Sr<sub>2</sub>CaP<sub>2</sub> (space group Cmc2<sub>1</sub>); r²SCAN, with polar phonons by Feynman's polaron; mass of the electrons' large polaron: 0.573 mₑ